First-principles data

We ran r2SCAN+U and HSE06 on CaFe2O(BO3)2 [R32] (remark: signs depend on the cell's orientation) and found that its piezoelectric charge constant (d11) is -4.5 pC/N and its piezoelectric charge constant (d14) is 12.0 pC/N.

When GaOF [P4_12_12] is calculated with DFT-r2SCAN (remark: signs depend on the cell's orientation), the piezoelectric charge constant (d14) is 0.8 pC/N.

We ran r2SCAN+U and HSE06 on Mn2FeWO6 [P1] (remark: signs depend on the cell's orientation) and found that its piezoelectric charge constant (d21) is 3.4 pC/N, its piezoelectric charge constant (d22) is -3.5 pC/N, its piezoelectric charge constant (d23) is 1.2 pC/N, its piezoelectric charge constant (d24) is -10.4 pC/N, its piezoelectric charge constant (d25) is -5.4 pC/N and its piezoelectric charge constant (d26) is 3.7 pC/N.

When chalcopyrite InAlAs2 [I-42d] is calculated with r2SCAN+rVV10 and r2SCAN (remark: signs depend on the cell's orientation), the piezoelectric charge constant (d14) is -0.3 pC/N and the piezoelectric charge constant (d36) is -0.9 pC/N.

We ran DFT-r2SCAN on La2Bi4O9 [C2] (remark: signs depend on the cell's orientation) and found that its piezoelectric charge constant (d34) is 17.9 pC/N and its piezoelectric charge constant (d36) is 46.2 pC/N.

We ran r2SCAN+rVV10 and r2SCAN on Mg3Te2Se [Cc] (remark: signs depend on the cell's orientation) and found that its piezoelectric charge constant (d11) is 3.5 pC/N, its piezoelectric charge constant (d12) is -3.5 pC/N, its piezoelectric charge constant (d13) is -0.1 pC/N, its piezoelectric charge constant (d15) is 4.8 pC/N, its piezoelectric charge constant (d24) is 5.3 pC/N and its piezoelectric charge constant (d26) is -6.9 pC/N.

We ran DFT-r2SCAN on CaMg2CrN4 [Pmn2_1] (remark: signs depend on the cell's orientation) and found that its piezoelectric charge constant (d15) is 1.2 pC/N, its piezoelectric charge constant (d24) is 11.5 pC/N, its piezoelectric charge constant (d31) is 11.1 pC/N, its piezoelectric charge constant (d32) is -1.9 pC/N and its piezoelectric charge constant (d33) is -11.2 pC/N.